[Meep, on r²SCAN with the gap of HSE06] lithium zirconium nitride (Li2ZrN2) in P-3m1, No. 164: wire-grid polarizer extinction ratio at 193 nm = 30.4 dB, optical transmission through the wire-grid polarizer (WGP) at 193 nm = 26 %
[Meep, on r²SCAN+rVV10] AsBiSnZn in R3m, No. 160: wire-grid polarizer extinction ratio at 193 nm = 11.3 dB, optical transmission through the wire-grid polarizer (WGP) at 193 nm = 28 %